Simulation summary

[r2SCAN+rVV10] NbOCl₂ (2L) (remark: this method failed a lab check: normal stiffness): normal stiffness K_n = 40.5 GPa/nm
[r2SCAN+U+rVV10] K₂LiCrCl₆ (P3̄m1): principal EFG component V_zz at the Cl site = 10.6 ×10²¹ V/m², EFG asymmetry parameter η at the Cl site = 0.17, magnitude of the Cl quadrupole coupling constant = 21.0 MHz, highest-frequency Cl NQR line = 10.5 MHz
[r2SCAN+U+rVV10] FePdBr₄ (I4̄): mean atomic volume = 28.1 Å^3/atom
[r2SCAN+U shifted to the HSE06 gap] Co₈O₂(TeO₆)(AsO₄)₂ (P2₁/c): computed offset of the absorption onset above the band gap = 0.77 eV, photon energy at which the direct absorption coefficient reaches 10 μm⁻¹ = 4.40 eV, optical absorption coefficient for vertical transitions at a wavelength of 589 nm = 0.00 per μm, η_max of an ideal 0.5 μm thick solar cell (direct transitions only) = 3.4 %
[r2SCAN+rVV10] AuInTe₂ (I4̄2m): in-plane electron effective mass m*_ab = 0.28 m₀, electron mass parallel to the c-axis = 0.34 m₀
[r²SCAN] Fe₂Pd₅Au₂ (C2/m): E_f = -0.11 eV/atom
[r2SCAN+rVV10 with HSE06 band edges] BaAgSb (101̄2) (P6₃/mmc)/Y₂SiO₅ (201̄) (C2/c) junction: E_v(BaAgSb) - E_v(Y₂SiO₅) = 4.98 eV, E_c(BaAgSb) - E_c(Y₂SiO₅) = -1.22 eV
[r²SCAN] BaPd2AsP (I4/mmm): wavelength of the dip in reflectivity = 460 nm, dip reflectivity R_dip = 33 %
[r²SCAN] Cs₂Mg(H₂P₂O₇)₂·2H₂O (P1̄): conduction-band effective mass = 0.51 m₀
[HSE06] Y₂SbO₂ (I4/mmm): mean atomic volume = 19.5 Å^3/atom
[r2SCAN+rVV10] Ba₂PtS₃ (Immm): imaginary dielectric function ε_2 (interband only) at 0.5 eV = 0.49, imaginary dielectric function ε_2 (interband only) at 0.75 eV = 0.22, imaginary dielectric function ε_2 (interband only) at 1 eV = 0.63, imaginary dielectric function ε_2 (interband only) at 1.25 eV = 1.3, imaginary dielectric function ε_2 (interband only) at 1.5 eV = 3.3, imaginary dielectric function ε_2 (interband only) at 2 eV = 1.9
[r2SCAN+rVV10] Er₆CoBr₁₀ (P1̄), at 300 K: median mean free path of heat-carrying phonons = 26 nm, median v_g of heat-carrying phonons = 1.5 km s⁻¹, median phonon lifetime (heat-carrying modes) = 16 ps
[r²SCAN] calcite-type gallium borate, temperature: 300: c-axis κ_lat at 300 K from first-principles Boltzmann transport (r²SCAN) = 17.47 W/m·K, lattice thermal conductivity enhancement on isotopic purification at 300 K (r2SCAN) = 2.0 %
[HSE06] NaLi₂AsBr₆ (R3̄): computed E_g^dir = 4.017 eV
[HSE06] Ru₅CuAl₆ (C2/m), Si_Al center (next to 6 Al, 2 Cu and 6 Ru), 1 in 12: substitution energy E_sub = -0.47 eV
[HSE06] a-ZrO₂, holes trapped by the film itself, mean over sites (remark: this method failed its lab check; a learned potential made the glass): (2+/+) level relative to the valence band maximum = 1.75 eV, (2+/+) level's depth below the conduction band minimum = 3.45 eV, (+/0) level relative to the valence band maximum = 0.97 eV, (+/0) level's depth below the conduction band minimum = 4.24 eV, (2+/0) level relative to the valence band maximum = 1.36 eV, (2+/0) level's depth below the conduction band minimum = 3.85 eV
[r²SCAN] MgNiPdSn (F4̄3m): Fermi-level DOS projected onto Ni 3d orbitals (per eV per Ni atom) = 0.63, Fermi-level DOS projected onto Pd 4d orbitals (per eV per Pd atom) = 0.22, Fermi-level DOS projected onto Sn 5s orbitals (per eV per Sn atom) = 0.066, Fermi-level DOS projected onto Sn 5p orbitals (per eV per Sn atom) = 0.48
[r2SCAN+U] FeIn2PuO8 (Cmmm), at 300 K: median mean free path of heat-carrying phonons = 33 nm, median v_g of heat-carrying phonons = 2.9 km s⁻¹, median phonon lifetime (heat-carrying modes) = 10 ps
[r2SCAN+rVV10] a-B₀.₅₄₉C₀.₄₅₁:H (18 at.% H, 2.397 g/cc) (remark: a learned potential made the glass; the glass is under strong stress): Cahill–Pohl κ_min at 300 K = 2.0 W/m·K, high-temperature k_min from the Cahill model = 4.4 W/m·K, longitudinal acoustic velocity = 12.7 km s⁻¹, shear wave speed = 7.39 km s⁻¹
[r²SCAN] MnPd₄Al (Cmmm): max. atomic-sphere spin moment m_s = 4.02 μ_B
[r2SCAN+rVV10] a-Si₂₁.₇Al₁₂.₂Li₂.₉O₆₃.₂ (remark: a learned potential made the glass; the cells have voids): material density = 2.45 g/cm^3
[r²SCAN] L21 Fe₂TiGa: imaginary dielectric function ε_2 (interband only) at 0.5 eV = 34, imaginary dielectric function ε_2 (interband only) at 0.75 eV = 36, imaginary dielectric function ε_2 (interband only) at 1 eV = 24, imaginary dielectric function ε_2 (interband only) at 1.25 eV = 24, imaginary dielectric function ε_2 (interband only) at 1.5 eV = 28, imaginary dielectric function ε_2 (interband only) at 2 eV = 24
[r²SCAN] YOsB₂ (Pnma): elastic constant C11 = 372 GPa, elastic constant C12 = 86.7 GPa, elastic constant C13 = 137 GPa, elastic constant C22 = 431 GPa, elastic constant C23 = 155 GPa, elastic constant C33 = 380 GPa
[HSE06 + SOC] orthorhombic beryllium silicon nitride, p-type carriers: absolute Seebeck coefficient S(T = 900 K) at doping level N = 1e+18 cm⁻³ = 798 μV/K, absolute Seebeck coefficient S(T = 900 K) at doping level N = 1e+19 cm⁻³ = 600 μV/K, absolute Seebeck coefficient S(T = 900 K) at doping level N = 1e+20 cm⁻³ = 402 μV/K, absolute Seebeck coefficient S(T = 900 K) at doping level N = 1e+21 cm⁻³ = 212 μV/K
[r²SCAN] Tl2Zn3RhF12 (C2/m): depth of the opposite-spin VBM below the overall VBM = 0.01 eV, absolute difference between majority- and minority-spin CBM energies = 2.28 eV
[PBEsol] Y2Ag3AuIn2 (P-4m2): electronic density of states near the Fermi level (within about 0.4 eV) = 0.367 states/eV per atom, highest Gamma-point phonon wavenumber of the calculated cell = 176.2 cm-1, enthalpy of mixing ΔH_mix from the Fm3̄m end members YAg₂In and YAu₂In = -6.109 meV/atom
[r2SCAN+rVV10] NaRhBi (Pnma), (102) face: E_surf = 0.74 J/m²
[r²SCAN] K₂CuMn₂(SH)S₃ (Pmc2₁): max. AM spin splitting = 0.25 eV, avg. altermagnetic splitting ΔE_avg = 0.056 eV, E(lowest non-altermagnetic order) − E(lowest altermagnetic order) = 1.0 meV per magnetic atom
[r2SCAN+U] Cs₂RbWF₆ (Fm3̄m): convex hull distance ΔE_hull = 0.0 meV/atom, D_calc = 5.13 g/cm^3
[r²SCAN] Sc₃SiN (Pm3̄m): median-to-maximum ratio of the plasma frequencies along the three principal axes = 1, solar absorptance of a flat surface = 52 %, daylight transmittance at a film thickness of 10 nm = 50 %, localised surface plasmon Q factor (−ε_1/ε_2) for 633 nm light = 0.22, optical reflectivity at a wavelength of 633 nm = 44 %, reflectivity difference ΔR between polarisations at λ = 633 nm = 0 points
[TM] Ca3Pd (Pnma) (remark: doubtful: it includes the strain energy of another functional's geometry): E_f = -0.31 eV/atom
[PBEsol] In₃Ga₂P₂As₃ (Imm2), -1.2% biaxial strain in the (010) plane: mean atomic volume = 24.4 Å^3/atom